Calculated properties

C20H17ClN2O4 in P1
functional: r2SCAN+rVV10
elastic constant C24: 2.9 GPa
elastic constant C25: -0.4 GPa
elastic constant C26: 3.2 GPa
elastic constant C34: 2.4 GPa
elastic constant C35: -1.1 GPa
elastic constant C36: 4.0 GPa

Ti₅Ba₂O₉ in Pmm2
functional: r2SCAN+U
remark: has imaginary modes
minimum phonon frequency (negative if imaginary): -393 cm-1

ordered IrRh₂Al₁.₅Ga₁.₅ in Pmmm, superlattice period 2 + 2
functional: PET-OMat-S (machine-learned potential)
enthalpy of formation: -0.80 eV per atom

Si–Sr–Ta–O–N glass (18.8 at.% Si, 15.7 at.% Sr, 4.7 at.% Ta, 52.3 at.% O and 8.5 at.% N)
functional: a learned potential
ρ_mass: 4.110 g/cm3
number density (ρN): 66.736 atoms/nm³
mean cation co-ordination number: 5.354

YBa₂O₄ in I4/mmm
functional: r2SCAN+SOC
near-Fermi-level density of states (DOS, window half-width ≈ 0.2 eV): 1.269 states/eV per atom

ZrSe₂ (zirconium diselenide) in R3̄m
functional: HSE06 + spin-orbit coupling
intrinsic electron or hole concentration at 600 K: 6e+16 per cm³
intrinsic electron or hole concentration at 900 K: 1.3e+18 per cm³

NiTi₃ in P4/mmm
functional: hybrid DFT (HSE06)
near-Fermi-level density of states (DOS, window half-width ≈ 0.2 eV): 0.752 states/eV per atom
average Fermi velocity: 2.912 10⁵ m/s

MoBeN₂ in P6₃mc
functional: r2SCAN+rVV10
mass per unit volume: 6.31 g/cm3
signed distance to the hull of all other phases (positive above): -80 meV per atom
E_coh: 5.84 eV per atom

NiIn₂Co₅ in R3m, at the lattice parameters of Co₅Pd₂Ni
functional: DFT (PBEsol)
avg. NN distance rNN: 2.425 angstrom
mean In-site bond distance (CN = 12): 2.619 angstrom

MoAu in Pmmn
functional: MACE-MPA-0 (machine-learned potential)
remark: doubtful: it relaxed to a cell whose proportions differ from the given one's by over 8%
cell volume per atom: 16.6 Å^3/atom

κ-Mo₄Zr₉B
functional: r2SCAN, intrinsic part, bands filled at 300 K
SHC for spin along the spin-current direction (r2SCAN): 121 ħ/e S/cm
r2SCAN SHC: -177 ħ/e S/cm

GaInZnTe₂Se₂ in P1
functional: r2SCAN+rVV10 and r2SCAN
electron Fröhlich coupling constant: 0.349
Eb (electron polaron): 8.4 meV
polaron-renormalized electron effective mass: 0.16 m₀
⟨ħω_LO⟩: 24 meV

SrFe2P2 in I4/mmm, (101) surface, ending in P over Fe
functional: DFT (r2SCAN)
directionally averaged tensile surface stress: 0.0 N/m

SrMnO₄ (strontium manganate(VI)) in P2₁/c
functional: r2SCAN+U
average second-order on-site IFC of Sr atoms: 84 N/m
average second-order on-site IFC of Mn atoms: 880 N/m
average second-order on-site IFC of O atoms: 239 N/m

CrGeS₃ in P2₁/m, temp. 600 K
functional: r2SCAN+rVV10
κ-weighted median phonon group velocity for transport along the most conductive direction: 2.6 km s⁻¹
median relaxation time of heat-carrying phonons along the highest-κ direction: 3.7 ps

Fe₂ZrYGe₂C in Cm
functional: DFT (r2SCAN)
average Bader volume of Y: 14.3 Å^3
average Bader volume of Zr: 14.4 Å^3
average Bader volume of Fe: 12.5 Å^3
average Bader volume of Ge: 21.1 Å^3
average Bader volume of C: 13.6 Å^3

IrNi₄Sc in F4̄3m
functional: DFT (r2SCAN)
D(EF): 1.13 per eV per atom

La₂SiO₅ (lanthanum oxyorthosilicate) in C2/c, hole self-trapping
functional: DFT (r2SCAN)
polaron stabilization energy: 0.94 eV
height of the level above the top of the valence band: 2.51 eV
lattice distortion energy: 1.57 eV

ordered In₀.₁₂₅Ga₀.₅Al₀.₃₇₅N in R3m
functional: DFT (r2SCAN)
minimum optical phonon frequency ω_min at the Γ point (imaginary modes negative): 55.71 cm-1
directionally averaged lattice thermal conductivity κL at 300 K: 77.57 W m⁻¹ K⁻¹
κL (⊥ c, 300 K): 101.3 W m⁻¹ K⁻¹
lattice contribution to the c-axis thermal conductivity at 300 K: 30.00 W m⁻¹ K⁻¹
lattice thermal conductivity (κxx + κyy + κzz)/3 at 300 K with one isotope per element: 84.49 W m⁻¹ K⁻¹

PbZr₂B in R3̄m
functional: PBEsol+SOC
near-Fermi-level density of states (DOS, window half-width ≈ 0.2 eV): 0.324 states/eV per atom
average Fermi velocity: 5.589 10⁵ m/s

Al₂Te₃ (aluminum telluride) in R3
functional: hybrid DFT (HSE06)
theoretical VBM–CBM gap: 1.41 eV
measured: Al2Te3 (phase not stated): band gap 2.5 eV

CdCa₄SrSe₆ in C2/m, (010) in-plane biaxial strain of -1.2%
functional: r2SCAN0
theoretical direct band gap: 3.963 eV

In₄GeS₄ in Pa3̄, neutral Ge-site vacancy, germanium chemical potential at its upper limit
functional: DFT (r2SCAN)
ΔM_tot: 0.0 Bohr magnetons

romarchite (tin monoxide), neutral O-site vacancy, oxygen chemical potential at its upper limit
functional: r2SCAN+rVV10
ΔEf: 4.30 eV

K2LiZn3F12 in R-3m
functional: DFT (r2SCAN)
μ_0M_s: 0.14 T
spin polarization P at the Fermi energy: -100 %

cuspidine-type Ga₂Gd₄O₉
functional: DFT (r2SCAN)
shear modulus μ: 61 GPa
elastic modulus (E): 155 GPa

BiEuBa₂Na₃Sb₂ in Amm2
functional: r2SCAN+rVV10
mh* along a: 5.2 m₀

Ag₂PtIrBa₆ in R3
functional: DFT (r2SCAN)
Ag 4d orbital occupancy per atom: 9.9
occupied Ag 4d band centre relative to EF: -4.83 eV

InAu₃Y₄ in P4/mmm
functional: DFT (r2SCAN)
interband imaginary permittivity ε″ at 3 eV: 9.5
interband imaginary permittivity ε″ at 5 eV: 6.2

amorphous HfSiO4, interstitial K
functional: hybrid DFT (HSE06)
remark: this method failed its lab check; a learned potential made the glass; the carrier often lies away from the defect
site-to-site spread (1σ) of the (+1/0) transition level above the valence band maximum: 0.19 eV

Zr₄ScN₅ in I4/m
functional: DFT (r2SCAN)
interband imaginary permittivity ε″ at 0.5 eV: 81
interband imaginary permittivity ε″ at 0.75 eV: 25
interband imaginary permittivity ε″ at 1 eV: 8.0
interband imaginary permittivity ε″ at 1.25 eV: 3.6
interband imaginary permittivity ε″ at 1.5 eV: 1.9
interband imaginary permittivity ε″ at 2 eV: 0.76

ZnSc₃N in Cmmm
functional: DFT (r2SCAN)
zinc electric field gradient (Vzz): 3.45 ×10²¹ V/m²
EFG asymmetry parameter η at the Zn site: 0.29
Zn NQCC (absolute value): 10.2 MHz
highest ν_NQR(Zn): 3.00 MHz
nitrogen electric field gradient (Vzz): -0.26 ×10²¹ V/m²
EFG asymmetry parameter η at the N site: 0.44